When Fe2Rh6Ir (C2/m, no. 12) is calculated with r²SCAN, the V_zz at the Fe nucleus is -0.38 ×10²¹ V/m². When CsKCu2I4 (I222) is calculated with r2SCAN+rVV10, the V_zz at the Cs nucleus is 3.75 ×10²¹ V/m², the Cs quadrupolar asymmetry parameter η_Q is 0.76, the magnitude of C_Q(Cs) is 0.311 MHz, the highest-frequency Cs NQR line is 0.063 MHz, the V_zz at the K nucleus is -1.15 ×10²¹ V/m² and the K quadrupolar asymmetry parameter η_Q is 0.47. We ran r²SCAN on U2W2C3 (C2/m, no. 12) and found that its V_zz at the W nucleus is -23.0 ×10²¹ V/m² and its W quadrupolar asymmetry parameter η_Q is 0.67. When NbVAl2 (P4/mmm, no. 123) is calculated with r²SCAN, the V_zz at the Nb nucleus is 5.83 ×10²¹ V/m², the Nb quadrupolar asymmetry parameter η_Q is 0.00, the magnitude of C_Q(Nb) is 45.1 MHz, the highest-frequency Nb NQR line is 7.52 MHz, the V_zz at the V nucleus is 2.69 ×10²¹ V/m² and the V quadrupolar asymmetry parameter η_Q is 0.00.